Calculations on the barium oxide Ba₅O₄ [I4/m] with r2SCAN+rVV10 yield an elastic stiffness C11 of 90.3 GPa, an elastic stiffness C12 of 30.0 GPa, an elastic stiffness C13 of 32.5 GPa, an elastic stiffness C33 of 98.6 GPa, an elastic stiffness C44 of 28.8 GPa and an elastic stiffness C66 of 30.0 GPa.